Computed values

Q: What does GGA-PBE give for AlGa2ScO6 (Cm, no. 8) (pressure: 10 GPa)?
A: The V/N is 10.1 Å3/atom.

Task: estimate the r²SCAN result for ZrCaN2 (R-3m, no. 166).
Answer: effective mass of the large hole polaron 0.619 m_e, electron Fröhlich coupling constant α 0.86, Fröhlich polaron binding energy for electrons 61.3 meV, Fröhlich coupling constant for holes 1.03, Fröhlich polaron binding energy for holes 73.9 meV and mean LO-phonon energy E_LO 71 meV

Task: estimate the r2SCAN+U result for Na2FeTeO6 (P-31c).
Answer: V/N 11.8 Å3/atom

Task: estimate the r²SCAN result for Sr2AuP2O8 (C2/m, no. 12).
Answer: V/N 14.9 Å3/atom